Computed values

Formula & Symmetry & Theory & Remark & Result & experimental value \\
\hline
F8PuRbSn2 & P2/m, #10 & r2SCAN+rVV10 & - & mean Bader charge (Rb) 0.91 e; mean Bader charge (Pu) 2.30 e; mean Bader charge (Sn) 1.61 e; mean Bader charge (F) -0.80 e & - \\
CdBr2/MoSi2N4 bilayer & - & r2SCAN+rVV10 with HSE06 band edges & - & electron barrier from the lower sheet into the upper 0.0191 eV & - \\
Ba2InSbSe5 & Cmc21, #36 & r2SCAN+rVV10 & - & energy above hull 0.0 meV/atom; cohesive energy 4.00 eV/atom; density 5.59 g/cm³; formation energy with spin-orbit coupling -1.400 eV/atom & Ba2InSbSe5 (orthorhombic): density = 5.65 g/cm³ (153 K, calculated from X-ray cell) \\
Ca2InO6Ru & C2/m, #12 & DFT-r2SCAN & - & Curie Weiss temperature -93 K & - \\
Hf2O6RbY & P2/m, #10 & r2SCAN0 & without LO-TO splitting & highest zone-center phonon frequency 760 cm-1 & - \\
Ir3SiZr2 & R-3m, #166 & DFT-r2SCAN & - & states at Fermi level with spin-orbit coupling 0.50 per eV per atom; cohesive energy with spin-orbit coupling 6.82 eV/atom & - \\
Hf2TiMnAl3 & P6mm & MACE-MPA-0 (machine-learned potential) & - & volume 17 Å³/atom & - \\
BaCaAu2Ga2 & P-3m1 & DFT-r2SCAN & - & electrons per atom (filled shells, Ga 4p) 2.7; band centre from the Fermi level (filled shells, Ga 4p) -2.12 eV & - \\